Formula	Space group	System	Method	Remark	Result
Zr$_3$InN	Cmcm, #63	-	r²SCAN	-	bulk resistivity at room temperature 33.0 uOhm cm
tavorite-type Fe(SO$_4$)F	P$\bar{1}$, #2	-	r²SCAN+U	-	VB1–VB2 splitting in the spin channel of the VBM 0.05 eV
Y$_2$Rh$_4$Sn$_3$	Cmce, #64	-	r²SCAN	-	g(E$_F$) 0.57 per eV per atom
Ir (111) on a Ta$_3$N$_5$ (011) (pseudobrookite structure) substrate	-	-	r²SCAN+rVV10	this method failed its lab check	work of separation (WoS) 1.91 J/m²; metal–substrate work of adhesion W$_a$ (not exceeding 2σ_metal) 1.91 J/m²; wetting angle 110 degrees
calcite-type InBO3	R-3c	holes	r²SCAN + SOC	-	(PF/τ)_max (300 K) 40 ×10¹⁰ W/(m K² s); (PF/τ)_max (600 K) 67 ×10¹⁰ W/(m K² s); (PF/τ)_max (900 K) 79 ×10¹⁰ W/(m K² s)
Y$_5$Ga$_3$	C2/m, #12	-	r²SCAN	-	Y-4d N(E$_F$) per eV per Y atom 0.72; Ga-4s N(E$_F$) per eV per Ga atom 0.018; Ga-4p N(E$_F$) per eV per Ga atom 0.45
YGaS$_3$	Ama2, #40	nitrogen on the sulfur site, site 4b at 0.25 0.28 0.23	r²SCAN+rVV10 with HSE06 band edges	further charges may be stable	zero-phonon energy for electron capture at a centre of charge 0 2.10 eV; Franck–Condon relaxation energy on electron trapping by the 0 charge state 0.63 eV; mean phonon energy E$_{ph}$ for capture of an electron by the 0 charge state 25 meV; lower bound on the electron–phonon coupling strength (Huang–Rhys S) for electron capture at defect charge 0 24.9; classical barrier for electron capture by multiphonon emission at a center of charge 0 0.85 eV; emission peak energy for radiative electron capture in charge state 0 1.47 eV
NO$_2$	R$\bar{3}$, #148	-	HSE	-	calculated band gap 2.64 eV